Task: estimate the PET-OMat, harmonic (on a structure that the potential relaxed and DFT didn't) result for Ba4Fe3O7 [Immm] (element: Fe).
Answer: MLIP ratio of the top to the bottom of the first phonon gap (1 if gapless) 1, zero-point energy from a machine-learned potential 40.4 meV atom⁻¹, MLIP vibrational entropy S_vib at 298 K 407 J/(mol K), harmonic vibrational heat capacity at T = 298 K using a machine-learning force field (MLFF) 314 J/(mol K), Fe-projected average phonon frequency ⟨ω⟩ (ML potential) 199 cm-1 and one-dimensional root-mean-square displacement of iron at 298 K (MLIP) 0.080 Å

Q: What does a learned potential, harmonic, on a structure that the potential relaxed and DFT didn't give for P4O7S [Pmc21]?
A: The MLIP ratio of the top to the bottom of the first phonon gap (1 if gapless) is 1.02, the zero-point energy from a machine-learned potential is 93.3 meV atom⁻¹ and the MLIP vibrational entropy S_vib at 298 K is 192 J/(mol K).

Task: estimate the PET-MAD, harmonic (on a structure that the potential relaxed and DFT didn't) result for Ni2LaH7 [Amm2].
Answer: MLIP ratio of the top to the bottom of the first phonon gap (1 if gapless) 1.13, zero-point energy from a machine-learned potential 142.3 meV atom⁻¹, MLIP vibrational entropy S_vib at 298 K 125 J/(mol K) and harmonic vibrational heat capacity at T = 298 K using a machine-learning force field (MLFF) 108 J/(mol K)

Q: What does a learned potential, harmonic, on a structure that the potential relaxed and DFT didn't give for SnB2O3F2 [P3] (element: Sn)?
A: The MLIP ratio of the top to the bottom of the first phonon gap (1 if gapless) is 1.05, the zero-point energy from a machine-learned potential is 96.7 meV atom⁻¹, the MLIP vibrational entropy S_vib at 298 K is 131.2 J/(mol K), the Sn-projected average phonon frequency ⟨ω⟩ (ML potential) is 104 cm-1 and the one-dimensional root-mean-square displacement of tin at 298 K (MLIP) is 0.096 Å.

Task: estimate the PET-MAD, harmonic (on a structure that the potential relaxed and DFT didn't) result for ordered BiOBr0.5Cl1.5 [Cm].
Answer: MLIP ratio of the top to the bottom of the first phonon gap (1 if gapless) 1.23, zero-point energy from a machine-learned potential 34.3 meV atom⁻¹, MLIP vibrational entropy S_vib at 298 K 144.8 J/(mol K) and harmonic vibrational heat capacity at T = 298 K using a machine-learning force field (MLFF) 90.8 J/(mol K)

Q: What does PET-MAD, harmonic (on a structure that the potential relaxed and DFT didn't) give for WTaCaH6 [I4mm] (element: H)?
A: The MLIP ratio of the top to the bottom of the first phonon gap (1 if gapless) is 3.61, the zero-point energy from a machine-learned potential is 159.3 meV atom⁻¹, the MLIP vibrational entropy S_vib at 298 K is 108.0 J/(mol K), the harmonic vibrational heat capacity at T = 298 K using a machine-learning force field (MLFF) is 87.3 J/(mol K), the H-projected average phonon frequency ⟨ω⟩ (ML potential) is 1205 cm-1 and the one-dimensional root-mean-square displacement of hydrogen at 298 K (MLIP) is 0.129 Å.

Q: What does PET-MAD, harmonic, on a structure that the potential relaxed and DFT didn't give for Na2KPO4 [Pnma]?
A: The MLIP ratio of the top to the bottom of the first phonon gap (1 if gapless) is 1.34, the zero-point energy from a machine-learned potential is 69.4 meV atom⁻¹ and the MLIP vibrational entropy S_vib at 298 K is 185.6 J/(mol K).

Task: estimate the a learned potential, harmonic, on a structure that the potential relaxed and DFT didn't result for KGaS2 [C2/c].
Answer: MLIP ratio of the top to the bottom of the first phonon gap (1 if gapless) 1.38, zero-point energy from a machine-learned potential 36.4 meV atom⁻¹ and MLIP vibrational entropy S_vib at 298 K 130.4 J/(mol K)

Q: What does a learned potential, harmonic, on a structure that the potential relaxed and DFT didn't give for FeNbP [Pnma]?
A: The MLIP ratio of the top to the bottom of the first phonon gap (1 if gapless) is 1.2, the zero-point energy from a machine-learned potential is 51.2 meV atom⁻¹ and the MLIP vibrational entropy S_vib at 298 K is 65.4 J/(mol K).

Task: estimate the PET-MAD, harmonic (on a structure that the potential relaxed and DFT didn't) result for Pd3Hf2 [P4/mmm].
Answer: MLIP ratio of the top to the bottom of the first phonon gap (1 if gapless) 1, zero-point energy from a machine-learned potential 22.1 meV atom⁻¹, MLIP vibrational entropy S_vib at 298 K 205.5 J/(mol K) and harmonic vibrational heat capacity at T = 298 K using a machine-learning force field (MLFF) 121.0 J/(mol K)

Task: estimate the PET-OMAD, harmonic (on a structure that the potential relaxed and DFT didn't) result for NaRb2As [Cmcm] (element: Na).
Answer: MLIP ratio of the top to the bottom of the first phonon gap (1 if gapless) 1.23, zero-point energy from a machine-learned potential 16.0 meV atom⁻¹, MLIP vibrational entropy S_vib at 298 K 204.4 J/(mol K), harmonic vibrational heat capacity at T = 298 K using a machine-learning force field (MLFF) 98.0 J/(mol K), Na-projected average phonon frequency ⟨ω⟩ (ML potential) 143 cm-1 and one-dimensional root-mean-square displacement of sodium at 298 K (MLIP) 0.195 Å

Q: What does a learned potential, harmonic, on a structure that the potential relaxed and DFT didn't give for SrMg4Sn4 [P4/mmm] (element: Sr)?
A: The MLIP ratio of the top to the bottom of the first phonon gap (1 if gapless) is 1, the zero-point energy from a machine-learned potential is 23.4 meV atom⁻¹, the MLIP vibrational entropy S_vib at 298 K is 371.7 J/(mol K), the Sr-projected average phonon frequency ⟨ω⟩ (ML potential) is 77 cm-1 and the one-dimensional root-mean-square displacement of strontium at 298 K (MLIP) is 0.135 Å.